First-principles data

F6 Hg1 Li1 Rb1(11-20) slab (P312), 5.4 Å film by r²SCAN -> calculated band gap 0.89 eV
Li4 Mn1 O6 Pt1 (C2) by r2SCAN+U -> total magnetic moment per atom 0.25 μB/atom
galena (lead sulfide) (Fm-3m), P substituting for S (P_S) by r2SCAN+rVV10 with HSE06 band edges -> acceptor level (0/−) above E_v 0.00 eV, acceptor level (0/−) below E_c 0.80 eV
Br6 Cs2 Rb1 Y1(211) slab (Fm-3m) by r2SCAN+rVV10 (remark: perhaps lowered by a distortion) -> surface energy σ 0.24 J/m2